Calculated properties

We ran r2SCAN on Rb₂K₂CdBi₂ [R3̄m] (+2% biaxial strain in the (10-10) plane) and found that its energy relative to the unstrained cell is 2.820 meV/atom and its mean in-plane stress, positive in tension is 0.481 GPa.